Computed values

[HSE06] Sb₄SnTe₇ [P3̄m1]: calculated energy gap = 0.4 eV
[r²SCAN] Sr4In2C [I41/amd]: calculated energy gap = 0.0 eV
[MS0] MgLa3S [Pmmm]: calculated energy gap = 0.0 eV
[HSE06] TiNi2Si2 [I4/mmm]: calculated energy gap = 0.0 eV
[HSE06] Cl₆PbRbV [P312]: calculated energy gap = 2.5 eV
[PBEsol+SOC] cubic Cl₃KMn, at 4 GPa: calculated energy gap = 2.2 eV
[PBEsol] Cd₂HgS₂Te [P3m1]: calculated energy gap = 0.0 eV
[r2SCAN+D3(BJ)] Al₄As₆GaIn [P3m1]: calculated energy gap = 1.0 eV
[N12] Nb₈Ni₃Ru [C2/m], -3% biaxial strain in the (001) plane: calculated energy gap = 0.0 eV
[HSE06] AgFe₂NaS₄ [Pc]: calculated energy gap = 2.2 eV
[HSE06] GeLaZr [P4/nmm]: calculated energy gap = 0.0 eV
[ωB97X] Te2As2S [R-3m], at 1 GPa: calculated energy gap = 5.0 eV
[HSE06+D3] Bi₂BrISe₂ [Pm], +0.8% uniaxial strain along [001]: calculated energy gap = 1.9 eV
[HSE06] MgO₈Ti₄ [P1]: calculated energy gap = 1.5 eV
[r2SCAN+rVV10] PdRhSr₆ [C2/m]: calculated energy gap = 0.0 eV
[HSE06] Ir₃Np₂P₄Tc [P4̄m2]: calculated energy gap = 0.0 eV
[r²SCAN] Ag₂SbSn [C2/m]: calculated energy gap = 0.0 eV
[HSE06] ClCs₂F₃Pd [Amm2]: calculated energy gap = 4.0 eV
[TASK] Au2SiSe3 [P21/c]: calculated energy gap = 2.2 eV
[r²SCAN] BaCd₃Te₄ [Cmmm]: calculated energy gap = 0.0 eV
[r²SCAN] AuBaLaS₃ [Cmcm]: calculated energy gap = 2.1 eV
[LDA] Ge₄Si₅Sn [Imm2], at 4 GPa: calculated energy gap = 0.0 eV
[HSE06] h-BN, +0.5% uniaxial strain along [1-100]: calculated energy gap = 4.8 eV; vs experiment: unstrained BN (hexagonal, P63/mmc): band gap 5.8 eV (direct)
[HSE03] Sc4PSe3 [Pm-3m], -1% biaxial strain in the (111) plane: calculated energy gap = 0.0 eV